| Crystal | Space group | Case | Theory | Remark | Maximum S²σ/τ at 300 K [×10¹⁰ W/(m K² s)] | Maximum S²σ/τ at 600 K [×10¹⁰ W/(m K² s)] | Maximum S²σ/τ at 900 K [×10¹⁰ W/(m K² s)] |
|---|---|---|---|---|---|---|---|
| ordered HgTe₀.₇₅S₀.₂₅ | No. 115 | electrons | r²SCAN+SOC | The undoped crystal's own electrons and holes change the coefficient by 10 μV/K or more up to 10¹⁸ per cm³ at 300 K, up to 10¹⁹ at 600 K and up to 10¹⁹ at 900 K, and the second set's often at heavier doping and lower temperature too. Those values hang on the gap, and on giving electrons and holes the same relaxation time. r2SCAN usually makes a gap too narrow | 1.4 | 3.8 | 11 |
| PrRhGe3 | I4mm | electrons | DFT-HSE06 | - | 0.0043 | 0.00034 | 0.016 |